{"formula": "BaSr4O5", "sg": "C2/m, #12", "xc": "DFT-r2SCAN", "energy above the hull (EAH) [meV per atom]": 17, "atomisation energy per atom [eV atom⁻¹]": 5.26, "mass per unit volume [g/cm³]": 5.24}
{"formula": "TlGaF6", "sg": "R-3, #148", "case": "+1.5% biaxial strain in the (0001) plane", "xc": "QSGW", "computed VBM–CBM gap [eV]": 8.3}
{"formula": "SrPd5Ge3", "sg": "Cmcm", "xc": "DFT-r2SCAN", "plasma energy [eV]": 3.29, "root-mean-square Fermi velocity [×10⁵ m/s]": 4.41, "bulk resistivity × electron mean free path [×10⁻¹⁶ Ω m²]": 21.5, "minimum plasma frequency [eV]": 2.80, "largest principal plasma frequency [eV]": 3.80, "product of bulk resistivity and mean free path (ρ_0λ) along the optimal axis [×10⁻¹⁶ Ω m²]": 17.5}
{"formula": "Hf4TiC5", "case": "(100) slab, about 7 Å thick ({310} on the underlying cubic axes), with Ge for the outermost C", "xc": "DFT-HSE06", "density of states N(E) averaged over approximately E_F ± 0.2 eV [states/eV per atom]": 0.297}
{"formula": "Mg3CdSe4", "sg": "P-43m, #215", "xc": "r²SCAN+rVV10", "average vibrational frequency of the magnesium atoms [1/cm]": 250, "average vibrational frequency of the cadmium atoms [1/cm]": 101, "average vibrational frequency of the selenium atoms [1/cm]": 139}
{"formula": "Sc4GePTe2", "sg": "P2/m", "xc": "DFT-r2SCAN", "L* (CIELAB colour)": 67, "a* coordinate in CIELAB color space": 4, "b*": 1, "metric chroma C*_ab": 4}
{"formula": "C30H18F4", "sg": "P-1, #2", "xc": "r²SCAN+rVV10 shifted to the HSE06 gap", "computed offset of the absorption onset above the band gap [eV]": 0.18, "direct optical absorption onset E_onset at 10 μm⁻¹ [eV]": 2.23, "direct absorption coefficient at 589 nm [per μm]": 0.00, "ideal PCE at 0.5 μm absorber thickness (direct transitions only) [%]": 9.9}
{"formula": "YbCoH3", "sg": "Pm-3m, #221", "xc": "DFT-r2SCAN", "energy above the hull (EAH) [meV per atom]": 2, "atomisation energy per atom [eV atom⁻¹]": 3.28, "mass per unit volume [g/cm³]": 9.05, "energy of formation including the spin-orbit interaction [eV atom⁻¹]": -0.524}